Computed values

crystal; space group; method; atomic volume [A^3/atom]
NaAlS₂; I4̄2d, #122; GGA-PBEsol; 22
SrPtAl₃; I4mm, #107; vdW-DF3-opt1; 21